Simulation summary

## ferroelectric orthorhombic hafnium(IV) oxide, pair made of a substitutional Y impurity at the Hf site and a substitutional La impurity at the Hf site
r2SCAN results
remark: the host may rearrange around La_Hf–Y_Hf(+1); the host may rearrange around La_Hf(+1)
E<sub>b</sub> (> 0 is attractive) for (La<sub>Hf</sub>–Y<sub>Hf</sub>)<sup>+</sup> formed from La<sub>Hf</sub><sup>+</sup> + Y<sub>Hf</sub><sup>0</sup>: 0.21 eV

## bixbyite In2O3 (Ia-3), Sn on In's site next to interstitial O
HSE06 results
E<sub>b</sub> (> 0 is attractive) for Fermi level in the middle of the gap: 0.07 eV
E<sub>b</sub> (> 0 is attractive) for Fermi level at the conduction band minimum: 0.88 eV
E<sub>b</sub> (> 0 is attractive) for neutral pair from neutral constituents: 0.18 eV

## monoclinic zirconium(IV) oxide (P2<sub>1</sub>/c, no. 14), pair made of a substitutional Y impurity at the Zr site and a substitutional N impurity at the O site
HSE06 results
E<sub>b</sub> (> 0 is attractive) for (N<sub>O</sub>–Y<sub>Zr</sub>)<sup>4+</sup> formed from N<sub>O</sub><sup>5+</sup> + Y<sub>Zr</sub><sup>-</sup>: 1.10 eV
E<sub>b</sub> (> 0 is attractive) for (N<sub>O</sub>–Y<sub>Zr</sub>)<sup>3+</sup> formed from N<sub>O</sub><sup>4+</sup> + Y<sub>Zr</sub><sup>-</sup>: 1.00 eV
E<sub>b</sub> (> 0 is attractive) for (N<sub>O</sub>–Y<sub>Zr</sub>)<sup>+</sup> formed from N<sub>O</sub><sup>2+</sup> + Y<sub>Zr</sub><sup>-</sup>: 0.58 eV
E<sub>b</sub> (> 0 is attractive) for (N<sub>O</sub>–Y<sub>Zr</sub>)<sup>2-</sup> formed from N<sub>O</sub><sup>-</sup> + Y<sub>Zr</sub><sup>-</sup>: -0.34 eV

## beta-trisilicon tetranitride, pair made of an interstitial O atom and a substitutional C impurity at the Si site
r2SCAN results
remark: C_Si–O_i can rearrange into a lower defect; the host may rearrange around O_i(-2)
E<sub>b</sub> (> 0 is attractive) for (C<sub>Si</sub>–O<sub>i</sub>)<sup>2-</sup> formed from C<sub>Si</sub><sup>0</sup> + O<sub>i</sub><sup>2-</sup>: 1.20 eV